Researchers measured Sm2O2S (La2O3 type, P-3m1, Z = 1) and found that its unit cell volume is 88.16 Å³, or 17.63 Å³ per atom.